{"formula": "MnNi9Cu2", "sg": "P4/mmm, No. 123", "xc": "r2SCAN", "Mn 3d PDOS per atom integrated over occupied states": 5.7, "occupied Mn 3d band centre relative to E_F [eV]": -2.62, "Ni 3d PDOS per atom integrated over occupied states": 8.8, "occupied Ni 3d band centre relative to E_F [eV]": -2.03, "Cu 3d PDOS per atom integrated over occupied states": 9.7, "occupied Cu 3d band centre relative to E_F [eV]": -3.11}
{"formula": "La8CoIn3", "sg": "P63mc", "xc": "r2SCAN", "La 5d PDOS per atom integrated over occupied states": 2.2, "occupied La 5d band centre relative to E_F [eV]": -1.45, "La 4f PDOS per atom integrated over occupied states": 0.1, "occupied La 4f band centre relative to E_F [eV]": -1.07, "Co 3d PDOS per atom integrated over occupied states": 7.8, "occupied Co 3d band centre relative to E_F [eV]": -1.85}